Simulation summary

1. tetragonal InGaAs2(100) [zincblende (110)]/tetragonal AgInSe2(110) heterojunction: r2SCAN+rVV10 with dielectric-dependent hybrid r2SCAN band edges (remark: not checked against measurements) VBM of the film relative to the substrate 0.58 eV, CBM of the film relative to the substrate 0.13 eV
2. NaLiLuSbS4 (space group No. 10): PET-OMAD-S (machine-learned potential) bulk modulus B 58 GPa
3. BaVNiP2 (space group No. 119), +1.6% isotropic strain within the (110) plane: SevenNet-0 (machine-learned potential) lowest optical phonon frequency at Γ (imaginary shown as negative) 74.48 cm^-1
4. tungstenite (WS2) (space group No. 194), vacancy–vacancy complex (Vac_S–Vac_S): r2SCAN pair binding energy for (Vac_S–Vac_S)[0] formed from Vac_S[0] + Vac_S[0] (positive if bound) 0.23 eV, pair binding energy for (Vac_S–Vac_S)[−] formed from Vac_S[−] + Vac_S[0] (positive if bound) 0.32 eV
5. HfCu2 (space group P6/mmm), (11-20) surface, 8.4 Å film: HSE03 (remark: doubtful: it includes the strain energy of another functional's geometry) surface energy σ 1.95 J m-2
6. FeAl7Mo8O24 (space group Pm): r2SCAN+U total magnetic moment per atom 0.00 μB/atom
7. Na4BeH6 (space group No. 9): r2SCAN EFG tensor eigenvalue V_zz for Be -0.099 ×10²¹ V/m², EFG asymmetry parameter η at the Be site 0.81, Be quadrupolar coupling constant C_Q (absolute value) 0.127 MHz, highest Be NQR frequency 0.070 MHz
8. In2Al2PSb3 (space group P4mm): rMGGAC density of states within about 0.2 eV of the Fermi energy 0.400 states/eV per atom